{"compound": "MnNi2Ge3", "space_group": "Cmmm", "method": "r2SCAN", "formation energy relative to the convex hull [meV atom⁻¹]": 121, "cohesive energy [eV/atom]": 4.16, "DOS(EF) [per eV per atom]": 0.53, "band-structure Sommerfeld coefficient γ_band [mJ/(mol K²)]": 7.50, "crystal density [g/cc]": 7.38}
{"compound": "ScNiP2", "space_group": "P4/nmm", "method": "r2SCAN", "formation energy relative to the convex hull [meV atom⁻¹]": 102, "cohesive energy [eV/atom]": 4.86, "DOS(EF) [per eV per atom]": 0.63, "band-structure Sommerfeld coefficient γ_band [mJ/(mol K²)]": 5.92, "crystal density [g/cc]": 4.72}
{"compound": "MgNb2C", "space_group": "P63/mmc", "method": "r2SCAN", "formation energy relative to the convex hull [meV atom⁻¹]": 98, "cohesive energy [eV/atom]": 5.89, "DOS(EF) [per eV per atom]": 0.33, "band-structure Sommerfeld coefficient γ_band [mJ/(mol K²)]": 3.16, "crystal density [g/cc]": 5.76}
{"compound": "D03 TbMg3", "method": "r2SCAN", "formation energy relative to the convex hull [meV atom⁻¹]": 0.0, "DOS(EF) [per eV per atom]": 0.45, "band-structure Sommerfeld coefficient γ_band [mJ/(mol K²)]": 4.24, "crystal density [g/cc]": 3.95}
{"compound": "Y4FeGa12", "space_group": "Im-3m", "method": "r2SCAN", "formation energy relative to the convex hull [meV atom⁻¹]": 21, "cohesive energy [eV/atom]": 3.80, "DOS(EF) [per eV per atom]": 0.26, "band-structure Sommerfeld coefficient γ_band [mJ/(mol K²)]": 10.5, "crystal density [g/cc]": 6.62}
{"compound": "HfTiC", "space_group": "C2/m", "method": "r2SCAN", "formation energy relative to the convex hull [meV atom⁻¹]": 72, "cohesive energy [eV/atom]": 6.92, "DOS(EF) [per eV per atom]": 0.56, "band-structure Sommerfeld coefficient γ_band [mJ/(mol K²)]": 3.93, "crystal density [g/cc]": 8.82, "formation energy with SOC [eV/atom]": -0.698}
{"compound": "Ti3Ga2Al3", "space_group": "Pmmm", "method": "r2SCAN", "formation energy relative to the convex hull [meV atom⁻¹]": 20, "cohesive energy [eV/atom]": 4.28, "DOS(EF) [per eV per atom]": 0.45, "band-structure Sommerfeld coefficient γ_band [mJ/(mol K²)]": 8.56, "crystal density [g/cc]": 4.85}
{"compound": "Ba6N3Se", "space_group": "P21/m", "method": "r²SCAN+rVV10", "formation energy relative to the convex hull [meV atom⁻¹]": 32, "cohesive energy [eV/atom]": 4.03, "DOS(EF) [per eV per atom]": 0.10, "band-structure Sommerfeld coefficient γ_band [mJ/(mol K²)]": 2.4, "crystal density [g/cc]": 4.93}
{"compound": "Y2Ru3Ge", "space_group": "R-3m", "method": "r2SCAN", "formation energy relative to the convex hull [meV atom⁻¹]": 85, "cohesive energy [eV/atom]": 5.64, "DOS(EF) [per eV per atom]": 0.71, "band-structure Sommerfeld coefficient γ_band [mJ/(mol K²)]": 10.02, "crystal density [g/cc]": 8.60}
{"compound": "CoNi5", "space_group": "Cmmm", "method": "r2SCAN", "formation energy relative to the convex hull [meV atom⁻¹]": 11, "cohesive energy [eV/atom]": 4.66, "DOS(EF) [per eV per atom]": 0.95, "band-structure Sommerfeld coefficient γ_band [mJ/(mol K²)]": 13.44, "crystal density [g/cc]": 9.24}
{"compound": "Sc3FeCo2", "space_group": "P4/mmm", "method": "r2SCAN", "formation energy relative to the convex hull [meV atom⁻¹]": 82, "cohesive energy [eV/atom]": 4.53, "DOS(EF) [per eV per atom]": 0.60, "band-structure Sommerfeld coefficient γ_band [mJ/(mol K²)]": 8.52, "crystal density [g/cc]": 5.30}
{"compound": "Sc4AuSnC2", "space_group": "P-6m2", "method": "r2SCAN", "formation energy relative to the convex hull [meV atom⁻¹]": 58, "cohesive energy [eV/atom]": 5.50, "DOS(EF) [per eV per atom]": 0.33, "band-structure Sommerfeld coefficient γ_band [mJ/(mol K²)]": 6.16, "crystal density [g/cc]": 6.16, "formation energy with SOC [eV/atom]": -0.749}
{"compound": "Sc3IrPd2Al3", "space_group": "P-62m", "method": "r2SCAN", "formation energy relative to the convex hull [meV atom⁻¹]": 34, "cohesive energy [eV/atom]": 5.17, "DOS(EF) [per eV per atom]": 0.61, "band-structure Sommerfeld coefficient γ_band [mJ/(mol K²)]": 12.96, "crystal density [g/cc]": 6.53, "formation energy with SOC [eV/atom]": -0.925}
{"compound": "Ca4AuSn8", "space_group": "Pmm2", "method": "r2SCAN", "formation energy relative to the convex hull [meV atom⁻¹]": 117, "cohesive energy [eV/atom]": 3.36, "DOS(EF) [per eV per atom]": 0.45, "band-structure Sommerfeld coefficient γ_band [mJ/(mol K²)]": 13.8, "crystal density [g/cc]": 6.04, "formation energy with SOC [eV/atom]": -0.451}
{"compound": "Ac2MnCrO6", "space_group": "Cmmm", "method": "r²SCAN+U", "formation energy relative to the convex hull [meV atom⁻¹]": 32, "DOS(EF) [per eV per atom]": 0.04, "band-structure Sommerfeld coefficient γ_band [mJ/(mol K²)]": 1.0, "crystal density [g/cc]": 8.79, "formation energy with SOC [eV/atom]": -3.071}
{"compound": "V7Ge", "space_group": "Pm-3", "method": "r2SCAN", "formation energy relative to the convex hull [meV atom⁻¹]": 0.0, "cohesive energy [eV/atom]": 4.78, "DOS(EF) [per eV per atom]": 0.88, "band-structure Sommerfeld coefficient γ_band [mJ/(mol K²)]": 16.48, "crystal density [g/cc]": 6.69}
{"compound": "ScTiIn2", "space_group": "P4/mmm", "method": "r2SCAN", "formation energy relative to the convex hull [meV atom⁻¹]": 0.0, "cohesive energy [eV/atom]": 3.81, "DOS(EF) [per eV per atom]": 0.25, "band-structure Sommerfeld coefficient γ_band [mJ/(mol K²)]": 2.36, "crystal density [g/cc]": 6.43}
{"compound": "Au7Zn2Al", "space_group": "P3m1", "method": "r2SCAN", "formation energy relative to the convex hull [meV atom⁻¹]": 65, "cohesive energy [eV/atom]": 3.19, "DOS(EF) [per eV per atom]": 0.30, "band-structure Sommerfeld coefficient γ_band [mJ/(mol K²)]": 7.1, "crystal density [g/cc]": 14.34, "formation energy with SOC [eV/atom]": -0.148}
{"compound": "Zr2NbB6", "space_group": "P6/mmm", "method": "r2SCAN", "formation energy relative to the convex hull [meV atom⁻¹]": 7, "cohesive energy [eV/atom]": 7.06, "DOS(EF) [per eV per atom]": 0.21, "band-structure Sommerfeld coefficient γ_band [mJ/(mol K²)]": 4.59, "crystal density [g/cc]": 6.34}
{"compound": "Ni5PdP2", "space_group": "Immm", "method": "r2SCAN", "formation energy relative to the convex hull [meV atom⁻¹]": 68, "cohesive energy [eV/atom]": 4.66, "DOS(EF) [per eV per atom]": 0.54, "band-structure Sommerfeld coefficient γ_band [mJ/(mol K²)]": 10.24, "crystal density [g/cc]": 8.23}
{"compound": "Ag3O2(SeO4)", "space_group": "Cmc21", "method": "r2SCAN", "formation energy relative to the convex hull [meV atom⁻¹]": 87, "cohesive energy [eV/atom]": 3.14, "DOS(EF) [per eV per atom]": 0.17, "band-structure Sommerfeld coefficient γ_band [mJ/(mol K²)]": 4.1, "crystal density [g/cc]": 5.87}
{"compound": "Ta5Nb4Fe", "space_group": "P4/mmm", "method": "r2SCAN", "formation energy relative to the convex hull [meV atom⁻¹]": 38, "cohesive energy [eV/atom]": 7.00, "DOS(EF) [per eV per atom]": 1.15, "band-structure Sommerfeld coefficient γ_band [mJ/(mol K²)]": 27.1, "crystal density [g/cc]": 12.76, "formation energy with SOC [eV/atom]": 0.010}
{"compound": "Zr4AgZn", "space_group": "P4/mmm", "method": "r2SCAN", "formation energy relative to the convex hull [meV atom⁻¹]": 5, "cohesive energy [eV/atom]": 4.67, "DOS(EF) [per eV per atom]": 0.81, "band-structure Sommerfeld coefficient γ_band [mJ/(mol K²)]": 11.46, "crystal density [g/cc]": 7.15}
{"compound": "Sr3IrIn", "space_group": "Pmmn", "method": "r2SCAN", "formation energy relative to the convex hull [meV atom⁻¹]": 117, "cohesive energy [eV/atom]": 3.27, "DOS(EF) [per eV per atom]": 0.76, "band-structure Sommerfeld coefficient γ_band [mJ/(mol K²)]": 9.00, "crystal density [g/cc]": 5.30, "formation energy with SOC [eV/atom]": -0.266}